{"formula": "LaCN₂Cl", "sg": "P2₁/m", "xc": "PET-MAD-S 1.6 (machine-learned potential)", "unit-cell volume (10 atoms) [Å³]": 160.8}
{"formula": "RbZnSb", "sg": "P6₃/mmc", "xc": "r2SCAN+rVV10", "conventional cell volume (Z = 2) [Å³]": 197.5, "volume per atom [Å³]": 32.92}
{"formula": "CdHg₂Zn₂Te₅", "sg": "R3m", "xc": "DFT (PBEsol)", "volume of the conventional unit cell (hexagonal axes) [Å³]": 951.3, "number of atoms in the cell": 30}
{"formula": "SrBiPaO₂", "sg": "I4mm", "xc": "DFT (r2SCAN)", "cell volume [Å³]": 210.7, "number of atoms in the cell": 10}
{"formula": "UPt₂Si₂", "sg": "P4/nmm", "xc": "DFT (r2SCAN)", "volume of the conventional unit cell [Å³]": 175.2, "number of atoms in the cell": 10}
{"formula": "LaBiSb₄", "sg": "P2₁/m", "xc": "DFT (r2SCAN)", "volume of the unit cell [Å³]": 392.6, "number of formula units Z": 2, "volume per atom [Å³]": 32.72}
{"formula": "In3AlO6", "sg": "R3", "xc": "DFT (PBEsol)", "unit cell volume (hexagonal axes) [Å³]": 346.3, "number of atoms in the cell": 30}
{"formula": "K₂Ag₂GeSe₄", "sg": "Fddd", "xc": "r2SCAN+rVV10", "unit cell volume (72 atoms) [Å³]": 1956}
{"formula": "Sc2Ir2Al", "sg": "Immm", "xc": "PET-OMat-S (machine-learned potential)", "volume of the conventional unit cell (Z = 2) [Å³]": 179.7, "volume per atom [Å³]": 17.97}
{"formula": "B2 YIr", "xc": "DFT (r2SCAN)", "volume of the unit cell (Z = 1) [Å³]": 39.90, "volume per atom [Å³]": 19.95}
{"formula": "BaPdAl₃", "sg": "I4mm", "xc": "DFT (PBEsol)", "unit cell volume [Å³]": 217.9, "number of formula units Z": 2}
{"formula": "Sn₃ZnO₄", "sg": "R3m", "xc": "rev-vdW-DF2", "cell volume V (hexagonal axes) [Å³]": 407.8, "number of atoms in the cell": 24}